Computed values

[r²SCAN] Ag2Au2Zn3 (No. 12): stiffness matrix element C44 = 48.4 GPa, stiffness matrix element C55 = 26.5 GPa, stiffness matrix element C66 = 40.3 GPa, stiffness matrix element C15 = -7.0 GPa, stiffness matrix element C25 = -0.7 GPa, stiffness matrix element C35 = 12.3 GPa
[r²SCAN] BaRhRuO6 (No. 149), calculated at 300 K: v_median of heat carriers along the axis of largest κ = 2.1 km s⁻¹, median heat-carrier lifetime in the most thermally conductive direction = 6.4 ps